| crystal | space group | theory | real dielectric function ε1(633 nm) | imaginary relative permittivity (2nk) at 633 nm |
|---|---|---|---|---|
| tetragonal In2Mg2Sr | I4/mmm, No. 139 | DFT-r2SCAN | -12 | 20 |
| tetragonal Ga2PdY2 | P4/mbm, No. 127 | DFT-r2SCAN | -2.4 | 19 |
| tetragonal Ga3Zn4Ba2Si | P-4m2, No. 115 | DFT-r2SCAN | -0.62 | 18 |
| monoclinic ZrBiS2 | C2/c, No. 15 | DFT-r2SCAN | -0.85 | 7.1 |
| tetragonal MnYSi | P4/nmm, No. 129 | DFT-r2SCAN | 5.2 | 20 |
| tetragonal AuRhCa2 | P4/mmm, No. 123 | DFT-r2SCAN | -11 | 11 |
| orthorhombic Cr2ThB6 | Immm, No. 71 | DFT-r2SCAN | -2.4 | 19 |
| tetragonal Zn3Au4Nb | P4/mmm, No. 123 | DFT-r2SCAN | -6.1 | 14 |
| CsEuS2 | R-3m | r2SCAN+rVV10 | 4.0 | 1.7 |
| tetragonal Pd5GeSb | P4/mmm, No. 123 | DFT-r2SCAN | -4.7 | 18 |
| orthorhombic SnNb12Sb3 | Pmmm, No. 47 | DFT-r2SCAN | 3.8 | 27 |
| trigonal Ga2In2Au4Sr3 | P-3m1, No. 164 | DFT-r2SCAN | -8.8 | 14 |
| monoclinic Bi2InCs2 | C2/m, No. 12 | r2SCAN+rVV10 | 7.4 | 9.5 |
| hexagonal AlNiHo | P-62m, No. 189 | DFT-r2SCAN | 4.7 | 20 |
| monoclinic NbZr5N6 | C2/m, No. 12 | DFT-r2SCAN | -17 | 4.6 |
| orthorhombic Zn5Ag4Ca2 | Fmmm, No. 69 | DFT-r2SCAN | -12 | 14 |
| monoclinic Ag2Sr3Sb4 | C2/m, No. 12 | r2SCAN+rVV10 | 5.3 | 10 |
| La3PtIn3Ge2 | P-62m | DFT-r2SCAN | 3.7 | 27 |
| orthorhombic Sn2Mg5 | Ibam, No. 72 | DFT-r2SCAN | -7.1 | 38 |
| monoclinic Ga4Ca3Si2 | C2/m, No. 12 | DFT-r2SCAN | 6.8 | 17 |
| monoclinic Pd7Hf3 | C2/m, No. 12 | DFT-r2SCAN | 10 | 20 |
| orthorhombic ZnNbZr6 | Fmmm, No. 69 | DFT-r2SCAN | -7.5 | 23 |
| monoclinic Ra5HO4 | C2/m, No. 12 | DFT-r2SCAN | 1.8 | 0.26 |